First-principles data

Ca3Ni2Ga3 (Cmcm) was studied in DFT (r2SCAN), where its conventional cell volume equals 660.8 Å³ and its number of atoms in the cell equals 32.

Within r2SCAN+D3(BJ), Ti3RuCd2 (P4/mmm) is found to have a volume of the conventional unit cell of 101.6 Å³ and a number of atoms in the cell of 6.

KAu (potassium auride) (Fm-3m) was studied in DFT (r2SCAN), where its cell volume V equals 296.0 Å³, its number of atoms in the cell equals 8 and its volume per atom equals 37.00 Å³.

Within hybrid DFT (HSE06), Pd5In (Cmmm) is found to have a unit cell volume (Z = 2) of 187.5 Å³ and a volume per atom of 15.63 Å³.

Within PBE0, CsCdAuS2 (Cmme) is found to have a unit cell volume (Z = 4) of 590.8 Å³ and a volume per atom of 29.54 Å³.

Within DFT (LDA), PdAgO2 (P2/m) is found to have a cell volume V of 100.7 Å³, a number of atoms in the cell of 8 and a volume per atom of 12.59 Å³.

Fe3O4 (Cm) was studied in r2SCAN+U, where its volume of the conventional unit cell equals 303.0 Å³, its number of atoms in the cell equals 28 and its volume per atom equals 10.82 Å³.

Within PET-OMAD-S (machine-learned potential), YInAlN3 (C2/m) is found to have a unit cell volume (24 atoms) of 286.7 Å³.

TiWCo4 (R-3m) was studied in DFT (r2SCAN), where its unit cell volume (hexagonal axes) equals 445.3 Å³ and its number of formula units Z equals 6.

Within r2SCAN+rVV10, BaGa2SiS6 (P1) is found to have a conventional cell volume of 226.9 Å³ and a number of formula units Z of 1.

Ti2Ir2BiSb (P-4m2) was studied in SCAN+rVV10, where its unit-cell volume equals 116.0 Å³ and its number of atoms in the cell equals 6.

Within DFT (r2SCAN), Y3Ru2Cu (P4/mmm) is found to have a unit cell volume (6 atoms) of 120.2 Å³.